First-principles data

Within DFT-r2SCAN, ZnCo2S4 (Fd-3m) is found to have a density of 4.70 g/cm³, an energy above competing phases of 5 meV/atom and a cohesive energy of 3.89 eV/atom.

L12 scandium trialuminide was studied in DFT-PBEsol, where its volume equals 16.9 Å³ per atom.

rhombohedral zinc silicon nitride (R3̄m, no. 166) (+2% biaxial strain in the (11-20) plane) was studied in PET-OMat-S (machine-learned potential), where its energy relative to the unstrained cell equals 9.884 meV/atom and its mean in-plane stress, positive in tension equals 8.785 GPa.

A neutral Ta vacancy in TaNbC2 (P-6m2) (32-atom cell) was studied in DFT-PBEsol, where its mean outward shift of the defect site's first shell of neighbours equals 0.055 Å and its largest shift of a host atom equals 0.108 Å.

Within r²SCAN+rVV10, cubic Cs₂NaCmCl₆ (Fm3̄m, no. 225) (remark: the magnetic order is undecided) is found to have a largest atomic moment of 6.65 μB, a magnetisation of 0.26 T and a lead of parallel spins over the best other order of 0.0 meV per magnetic atom.

Within DFT-PBE, beta-Si3N4 (P63/m) (+3.6% uniaxial strain along [1-100], other dimensions held) is found to have a static dielectric constant of 8.4. As measured, unstrained Si3N4 (β, P63/m) has a static permittivity of 7.9 (ceramic, 298 K).

Within DFT-PBE, orthorhombic LaMnSi₂ (Cmcm, no. 63) is found to have a density of 5.59 g/cm³, an energy above competing phases of 2 meV/atom, a cohesive energy of 4.91 eV/atom and a states at Fermi level of 0.34 per eV per atom.

monoclinic NiZr₄S₈ (C2/m, no. 12) (double counting: fixed, kelvin: 600) was studied in PBEsol+DMFT at 600 K with a fixed double counting, paramagnetic, where its paramagnet's gap by DMFT equals 0.0 eV, its mass enhancement by DMFT equals 2.1, its electronic heat capacity coefficient γ by DMFT, per formula unit equals 15.1 mJ/(mol K²), its paramagnet's largest lasting local moment along one axis by DMFT equals 0.5 μB and its largest instantaneous local moment along one axis by DMFT equals 1.06 μB.

Within DFT-r2SCAN, trigonal TaNbMo (P3m1, no. 156) is found to have a formation energy of -0.08 eV per atom.

Within DFT-r2SCAN, half-Heusler HoAuPb is found to have a formation energy of -0.81 eV per atom.

Ba4Se3O (Pm-3m) was studied in SCAN, where its hole mass (harmonic mean over directions) equals 1.260 m_e.

Within r²SCAN+D4, IrSeBr (P21/m) is found to have a density of 8.47 g/cm³ and an energy above competing phases of 42 meV/atom.

CaPt2B2 (C2/m) was studied in DFT-PBEsol, where its density equals 8.91 g/cm³ and its states at Fermi level equals 0.21 per eV per atom.

trigonal Mo₂PoSe₄ (P3̄m1, no. 164) was studied in r²SCAN+rVV10, where its density equals 7.45 g/cm³, its energy above competing phases equals 50 meV/atom, its cohesive energy equals 4.21 eV/atom and its states at Fermi level equals 0.12 per eV per atom.

Within DFT-r2SCAN, trigonal Ta₃W₂C₄ (P3̄m1, no. 164) is found to have a bulk modulus of 334 GPa.

AuSbTe (C2/c) was studied in r²SCAN+rVV10, where its density equals 9.09 g/cm³ and its cohesive energy equals 3.16 eV/atom.